Calculated properties

crystal; symmetry; functional; maximum principal index of refraction at λ = 450 nm
tetragonal tungsten bronze BNN; P4bm; r2SCAN with the gap of HSE06, with independent particles; 2.30